Computed values

We ran r2SCAN+U, scaled to measurement on MgPtTeO₆ (P3̄1c, #163) and found that its r²SCAN+U emission energy E_em of Mn²⁺ is 1.99 eV.
When the ZrTe (101̄1)/rhombohedral Ga₂O₃ (101̄1) interface is calculated with r2SCAN+rVV10 (remark: this method failed a lab check: work of separation), the ideal work of separation (W_sep) is 2.55 J/m2.